Computed values

crystal, symmetry, theory, result
B2 titanium aluminide, -, DFT (r2SCAN), cell volume V 31.92 Å³; number of formula units Z 1
Mg₂SnSiAs₄, I4̄, CAM-B3LYP, cell volume V 406.1 Å³; number of atoms in the cell 16
In₃AsSb₂, P4̄m2, DFT (r2SCAN), cell volume V (12 atoms) 395.4 Å³; volume per atom 32.95 Å³
PbSiGe₂, P4̄m2, revPBE, cell volume V 110.4 Å³; number of formula units Z 1
calcium diantimonide, P2₁/m, DFT (r2SCAN), cell volume V 176.5 Å³; number of formula units Z 2
Sb₂Te₂Se, Immm, DFT-LDA, cell volume V (10 atoms) 301.1 Å³
SrHOCl, P6₃mc, SevenNet-0 (machine-learned potential), cell volume V 154.4 Å³; number of atoms in the cell 8
Sr₃AsIBr₂, P4/mmm, MS-B86bl, cell volume V 269.0 Å³; number of formula units Z 1
GaAl2BAs4, P3m1, optB88-vdW, cell volume V (Z = 1) 171.3 Å³
PbAuO2, P-1, DFT (r2SCAN), cell volume V 138.6 Å³; number of formula units Z 2
NbMoN₂, P3̄m1, MACE-MPA-0 (machine-learned potential), cell volume V 167.8 Å³; number of formula units Z 4
Cu2ZrRuO6, Ibca, DFT (r2SCAN), cell volume V 903.2 Å³; number of formula units Z 8
PbZn₃Se₂Te₂, Cm, OFR2, cell volume V (16 atoms) 440.8 Å³
LiAuSb, P4₂22, PET-OMAD-S (machine-learned potential), cell volume V (Z = 4) 263.3 Å³
Ba₃Fe₄O₉, Cm, r²SCAN+U, cell volume V (32 atoms) 573.4 Å³
Hf2Zr4TiVN4, Imm2, r²SCAN+SOC, cell volume V (Z = 2) 353.2 Å³
tin monosulfide, F4̄3m, DFT (PBE), cell volume V (8 atoms) 276.7 Å³
tetragonal perovskite lead titanate, -, DFT (r2SCAN), cell volume V 66.22 Å³; number of atoms in the cell 5; volume per atom 13.24 Å³
Ca₂AgCd, Fm3̄m, DFT-LDA, cell volume V (16 atoms) 380.3 Å³
Nb5Cd, Cmmm, DFT (r2SCAN), cell volume V (12 atoms) 219.4 Å³; volume per atom 18.28 Å³
L21 NbRu₂Al, -, LAK, cell volume V (16 atoms) 240.8 Å³
ScHfNi₄Si₂, Amm2, SevenNet-0 (machine-learned potential), cell volume V (Z = 2) 220.9 Å³
ZrGeTe₃, R3m, r²SCAN+rVV10, "cell volume V (hexagonal axes, 15 atoms) 442.0 Å³"
PbWS₃Se, P3m1, rev-vdW-DF2, cell volume V 130.6 Å³; number of formula units Z 1